Simulation summary

At the DFT-r2SCAN level, Mo₇₇Si₂₃ metallic glass (remark: a learned potential made the glass) shows a ρKG(300 K) of 141 micro-ohm cm.